Computed values

Compound & Symmetry & Method & Result \\
\hline
In2AlAsSb2 & F222 & PBEsol & unit cell volume (24 atoms) 575.7 Å³ \\
monoclinic calcium lead niobium oxide Ca$_{7}$PbNb$_{16}$O$_{32}$ & Cm, No. 8 & r2SCANh & volume of the unit cell 1415 Å³; number of atoms in the cell 112 \\
HfTi2NbSi4 & Pmmm & PET-OMAD-S (machine-learned potential) & volume of the conventional unit cell (Z = 1) 122.3 Å³ \\
monoclinic ordered Cd$_{0.6}$Zn$_{0.4}$Se$_{0.2}$Te$_{0.5}$S$_{0.3}$ & Pm, No. 6 & MACE-MPA-0 (machine-learned potential) & conventional cell volume 586.2 Å³; number of atoms in the cell 20; volume per atom 29.31 Å³ \\
rhombohedral tin lead silicide Sn$_{2}$PbSi & R3m, No. 160 & PBE & cell volume V (hexagonal axes) 407.2 Å³; number of formula units Z 3 \\
rhombohedral mercury molybdenum sulfide HgMoS$_{2}$ & R3m, No. 160 & r2SCAN+rVV10 & conventional cell volume (hexagonal axes) 241.2 Å³; number of formula units Z 3 \\
Pt3As2 & C2/c & r2SCAN & unit cell volume 342.6 Å³; number of atoms in the cell 20 \\
orthorhombic CaGa$_{2}$Se$_{4}$ (calcium selenogallate) & Fddd, No. 70 & r2SCAN & volume of the conventional unit cell (Z = 32) 5703 Å³ \\
trigonal SnGe$_{2}$C & P3m1, No. 156 & LDA & volume of the unit cell 70.87 Å³; number of formula units Z 1 \\
cubic cesium sodium lutetium iodide Cs$_{2}$NaLuI$_{6}$ & Fm$\bar{3}$m, No. 225 & PET-MAD-S 1.6+D3(BJ) (machine-learned potential) & cell volume V 1733 Å³; number of formula units Z 4 \\
tetragonal SrMg$_{2}$RhGa intermetallic & P4/mmm, No. 123 & r2SCAN & unit cell volume (5 atoms) 119.9 Å³ \\
hexagonal Fe$_{2}$(SeO$_{3}$)$_{3}$ (iron(III) selenite) & P6$_{3}$/m, No. 176 & BEEF-vdW & cell volume V 432.9 Å³; number of atoms in the cell 28 \\
cubic Cs$_{2}$KCmCl$_{6}$ & Fm$\bar{3}$m, No. 225 & r2SCAN+rVV10 & unit-cell volume (40 atoms) 1405 Å³ \\
orthorhombic holmium ruthenium silicide Ho$_{3}$Ru$_{4}$Si$_{12}$ & Cmce, No. 64 & r2SCAN & volume of the conventional unit cell 1205 Å³; number of formula units Z 4; volume per atom 15.85 Å³ \\
cubic Ga$_{4}$PN$_{3}$ & P$\bar{4}$3m, No. 215 & PET-OMat-S (machine-learned potential) & conventional cell volume (8 atoms) 110.7 Å³; volume per atom 13.83 Å³ \\
Y4TeSe3 & P63/mmc & r2SCAN & volume of the unit cell 403.0 Å³; number of formula units Z 2; volume per atom 25.19 Å³ \\
hexagonal Sc$_{2}$Al intermetallic & P6$_{3}$/mmc, No. 194 & r2SCAN & unit cell volume (Z = 2) 127.6 Å³ \\
Y3Fe2Si3 & Cmcm & r2SCAN & volume of the unit cell 604.2 Å³; number of formula units Z 4 \\
trigonal Sr$_{2}$CoRh$_{2}$ intermetallic & P$\bar{3}$m1, No. 164 & r2SCAN & unit cell volume (5 atoms) 143.6 Å³ \\
B1 lead monotelluride & - & PBEsol & volume of the unit cell (8 atoms) 266.4 Å³ \\
tetragonal Y$_{3}$RuZn$_{2}$ intermetallic & P4/mmm, No. 123 & rev-vdW-DF2 & unit-cell volume (6 atoms) 129.0 Å³ \\
tetragonal AuZn$_{2}$ intermetallic & I4/mmm, No. 139 & PBEsol & conventional cell volume (Z = 2) 89.84 Å³ \\
trigonal Ge$_{2}$VSbTe$_{5}$ & P3m1, No. 156 & rev-vdW-DF2 & unit cell volume (Z = 1) 249.8 Å³ \\
monoclinic NiPtPd$_{8}$Bi$_{2}$ intermetallic & C2/m, No. 12 & MACE-MPA-0 (machine-learned potential) & unit cell volume 396.7 Å³; number of formula units Z 2 \\